We ran r2SCAN meta-GGA on Ta₃BiO₉ (#62) and found that its Wulff-averaged surface energy is 1.02 J/m2, its area fraction of the dominant facet family in the Wulff shape is 34 %, its equilibrium morphology flatness is 1.08, its elongation of the equilibrium morphology is 1.21 and its formation energy E_f of 5 nm NPs is -2.673 eV per atom. When Ru₂DyCaSi₂ (#129) is calculated with r2SCAN meta-GGA, the Wulff-averaged surface energy is 0.91 J/m2, the area fraction of the dominant facet family in the Wulff shape is 59 %, the equilibrium morphology flatness is 3.18, the elongation of the equilibrium morphology is 1, the sphericity (Wulff construction) is 0.74 and the formation energy E_f of 5 nm NPs is -0.617 eV per atom.